## B1 zirconium mononitride, spin-orbit: if heavy
DFT-r2SCAN results
logarithmic mean energy of the phonons that couple in r2SCAN, with any correction for spin-orbit coupling: 29.4 meV
London penetration depth without defects: 30 nm
coherence length without defects in r2SCAN, with any correction for spin-orbit coupling: 56 nm
spread of the superconducting gap over the Fermi surface in r2SCAN, with any correction for spin-orbit coupling: 46 %
product of λ and the phonons' mean square energy in r2SCAN, with any correction for spin-orbit coupling: 1221 meV²